Computed values

| Formula | Space group | Functional | Result |
|---|---|---|---|
| LiNi₃O₄ | C2/m | r2SCAN+U | volume of the conventional unit cell (Z = 4) 282.2 Å³; volume per atom 8.820 Å³ |
| Ru₃IrO₈ | P2/m | GFN1-xTB (tight binding) | volume of the conventional unit cell (Z = 1) 129.5 Å³ |
| MgAl₂SnAs₄ | I-4 | r2SCAN | volume of the conventional unit cell (Z = 2) 400.6 Å³ |
| Hf₃AlN | Cmcm | r2SCAN | volume of the conventional unit cell (20 atoms) 331.6 Å³; volume per atom 16.58 Å³ |
| ScNi₄Au | F-43m | r2SCAN | volume of the conventional unit cell 308.2 Å³; number of atoms in the cell 24 |
| Nb₃WB₂C₃ | R3m | r2SCAN | volume of the conventional unit cell (hexagonal axes, 27 atoms) 278.9 Å³; volume per atom 10.33 Å³ |
| Ba2YInSe5 | Cmc21 | PBEsol | volume of the conventional unit cell 1039 Å³; number of atoms in the cell 36 |
| scandium(III) telluride (Sc₂Te₃) | R-3 | r2SCAN | volume of the conventional unit cell (hexagonal axes) 920.3 Å³; number of atoms in the cell 30 |
| ordered Hf₄Al₀.₅Ga₁.₅S | P1 | r2SCAN | volume of the conventional unit cell (14 atoms) 261.5 Å³ |
| BaAgAuF6 | C2 | r2SCAN | volume of the conventional unit cell (Z = 2) 311.0 Å³ |
| In₃AsSb₂ | P3m1 | PBEsol | volume of the conventional unit cell (6 atoms) 194.9 Å³ |
| TaZn7Ge8As12P4 | P1 | HSEsol | volume of the conventional unit cell (Z = 1) 694.1 Å³ |
| In₄AlBN₆ | P3m1 | CHGNet 0.3.0 (machine-learned potential) | volume of the conventional unit cell (Z = 1) 161.9 Å³ |
| CaRu₂C₂ | Fddd | r2SCAN | volume of the conventional unit cell 537.6 Å³; number of formula units Z 8 |
| Zn2TiWN4 | R3m | r2SCAN | volume of the conventional unit cell (hexagonal axes) 252.2 Å³; number of atoms in the cell 24; volume per atom 10.51 Å³ |
| Sr2HfS4 | Pbam | r2SCAN | volume of the conventional unit cell 349.2 Å³; number of atoms in the cell 14; volume per atom 24.94 Å³ |
| CsFePdF₆ | P312 | r2SCAN+U | volume of the conventional unit cell 173.2 Å³; number of formula units Z 1 |
| FeCoNi₂ | P4/mmm | MACE-MPA-0 (machine-learned potential) | volume of the conventional unit cell 44.87 Å³; number of formula units Z 1 |
| RbAu₄Sn₅ | I-4 | r2SCAN | volume of the conventional unit cell (Z = 2) 583.6 Å³; volume per atom 29.18 Å³ |
| TaNbO₂Cl₄ | Cm | r2SCAN+rVV10 | volume of the conventional unit cell 319.2 Å³; number of formula units Z 2 |
| Ca₆MnFe₃O₁₂ | C2 | PBE+U | volume of the conventional unit cell 538.6 Å³; number of atoms in the cell 44 |
| Ti₃VC₂N₂ | C2/m | r2SCAN+D3(BJ) | volume of the conventional unit cell (16 atoms) 150.5 Å³ |
| Mg₆GaAl₂ | P-62m | r2SCAN | volume of the conventional unit cell (9 atoms) 180.8 Å³ |
| NiPdNbTe₃ | P2₁/m | r2SCAN+rVV10 | volume of the conventional unit cell 286.1 Å³; number of formula units Z 2 |
| GeSbSe₃ | R-3 | rVV10 | volume of the conventional unit cell (hexagonal axes) 830.0 Å³; number of formula units Z 6; volume per atom 27.67 Å³ |
| AuInAs₂ | C2/m | r2SCAN | volume of the conventional unit cell 178.9 Å³; number of formula units Z 2 |
| W₂AlInO₈ | Cm | r2SCAN | volume of the conventional unit cell 262.1 Å³; number of formula units Z 2 |
| B2 CaHg | - | r2SCAN | volume of the conventional unit cell (2 atoms) 52.92 Å³ |
| SnGe | I-4m2 | LDA | volume of the conventional unit cell 88.23 Å³; number of formula units Z 2 |
| InGaAl₂P₄ | P-42m | PET-OMat-S+D3(BJ) (machine-learned potential) | volume of the conventional unit cell 171.5 Å³; number of formula units Z 1 |
| spinel cadmium indate | Fd-3m | PBEsol | volume of the conventional unit cell (Z = 8) 780.9 Å³; volume per atom 13.94 Å³ |
| Al₆N₅As | Pm | PET-OMAD-S (machine-learned potential) | volume of the conventional unit cell 144.7 Å³; number of formula units Z 1; volume per atom 12.06 Å³ |